Crystal	Symmetry	System	Theory	Remark	Result
ferroelectric orthorhombic hafnium oxide	-	Sc_Hf–La_Hf complex	r²SCAN	the host may rearrange around La_Hf–Sc_Hf(+1); the host may rearrange around La_Hf(+1)	binding energy Eb (isolated defects minus complex) for La_Hf• + Sc_Hf× ⇌ (La_Hf-Sc_Hf)• 0.60 eV
zircon (ZrSiO₄)	-	V_Si–F_O complex	HSE	F_O–v_Si can rearrange into a lower defect; v_Si can rearrange into a lower defect	binding energy Eb (isolated defects minus complex) for EF at midgap 3.27 eV
4H-silicon carbide	-	Ti_Si–C_Si complex	r²SCAN	-	binding energy Eb (isolated defects minus complex) for C_Si× + Ti_Si× ⇌ (C_Si-Ti_Si)× 0.08 eV; binding energy Eb (isolated defects minus complex) for C_Si× + Ti_Si′ ⇌ (C_Si-Ti_Si)′ 0.29 eV
monoclinic ZrO2	P21/c	vacancy of O next to a vacancy of Zr	HSE	v_Zr can rearrange into a lower defect	binding energy Eb (isolated defects minus complex) for V_O•• + V_Zr′′′′ ⇌ (V_O-V_Zr)′′ 3.06 eV; binding energy Eb (isolated defects minus complex) for V_O• + V_Zr′′′′ ⇌ (V_O-V_Zr)′′′ 1.76 eV